{"compound": "rhombohedral Bi2Se3(0001) deposited on tetragonal Cu2CdSiTe4(110)", "method": "r2SCAN+rVV10", "interface separation energy [J m⁻²]": 0.27, "shortest distance across the interface [Å]": 2.39, "interface dipole potential step ΔV [eV]": -0.21}